First-principles data

cubic Tl$_{2}$Pt$_{2}$O$_{7}$ (Fd$\bar{3}$m, #227) / derived from the RPA on formation and cohesion (on r2SCAN's orbitals) / formation energy per O atom by the RPA: -1.25 eV